Compound & Symmetry & Theory & Result \\
\hline
BaCa2CuF8 & P-1 & r²SCAN+U & shortest Cu–F distance 1.86 angstrom; shortest Ca–F distance 2.28 angstrom; shortest Ba–F distance 2.53 angstrom \\
monoclinic AgPS$_{3}$ & C2/m, monoclinic & DFT-r2SCAN & shortest P–S distance 1.99 angstrom; shortest Ag–S distance 2.64 angstrom \\
trigonal NaYCu$_{2}$P$_{2}$ & P$\bar{3}$m1, trigonal & DFT-r2SCAN & shortest Cu–P distance 2.29 angstrom; shortest Y–P distance 2.92 angstrom; shortest Na–Cu distance 3.05 angstrom \\
CeRuH6 & R-3m & DFT-r2SCAN & shortest Ru–H distance 1.67 angstrom; shortest Ce–H distance 2.44 angstrom \\
tetragonal Ca$_{2}$ScMgO & P4/mmm, tetragonal & DFT-r2SCAN & shortest Sc–O distance 2.11 angstrom; shortest Ca–O distance 2.59 angstrom; shortest Ca–Mg distance 3.34 angstrom \\
NaCoCO$_7$P & #4 & r²SCAN+U & shortest C–O distance 1.22 angstrom; shortest P–O distance 1.52 angstrom; shortest Co–O distance 1.82 angstrom; shortest Na–O distance 2.25 angstrom \\
orthorhombic Mn$_{5}$SiP$_{2}$ & Immm, orthorhombic & DFT-r2SCAN & shortest Mn–P distance 2.32 angstrom; shortest Mn–Si distance 2.61 angstrom \\
monoclinic Rb$_{2}$AsHCl$_{6}$ & Cm, monoclinic & r²SCAN+rVV10 & shortest H–Cl distance 1.50 angstrom; shortest As–Cl distance 2.25 angstrom; shortest Rb–Cl distance 3.32 angstrom \\
tetragonal Cr$_{3}$Pd$_{12}$Ga & P4/mmm, tetragonal & DFT-r2SCAN & shortest Pd–Ga distance 2.73 angstrom; shortest Pd–Pd distance 2.73 angstrom; shortest Cr–Pd distance 2.75 angstrom \\
trigonal Ba$_{3}$PuSb$_{2}$O$_{9}$ & P$\bar{3}$m1, trigonal & DFT-r2SCAN & shortest Sb–O distance 2.05 angstrom; shortest Pu–O distance 2.24 angstrom; shortest Ba–O distance 2.96 angstrom \\
tetragonal NaNpF$_{4}$ & I4$_{1}$/amd, tetragonal & DFT-r2SCAN & shortest Np–F distance 2.40 angstrom; shortest Na–F distance 2.45 angstrom \\
NaCa2PbCl8 & P2/m & r²SCAN+rVV10 & shortest Ca–Cl distance 2.68 angstrom; shortest Pb–Cl distance 2.69 angstrom; shortest Na–Cl distance 2.73 angstrom \\